DFT results

Calculations on tetragonal Ti2WZr [P4/mmm] with r2SCAN yield an E_above_hull of 128 meV atom⁻¹, a cohesive energy of the solid of 5.68 eV/atom, a N(EF) of 1.58 per eV per atom, a Sommerfeld parameter γ from the bare DOS at EF of 14.92 mJ/(mol K²), a ρ of 8.50 g/cm^3 and a formation enthalpy with spin-orbit coupling of 0.085 eV/atom.
With r2SCAN+rVV10, we obtain for rhombohedral SiTeY2 [R3m] an E_above_hull of 96 meV atom⁻¹, a cohesive energy of the solid of 5.23 eV/atom, a N(EF) of 0.10 per eV per atom, a Sommerfeld parameter γ from the bare DOS at EF of 0.92 mJ/(mol K²), a ρ of 5.02 g/cm^3 and a formation enthalpy with spin-orbit coupling of -1.226 eV/atom.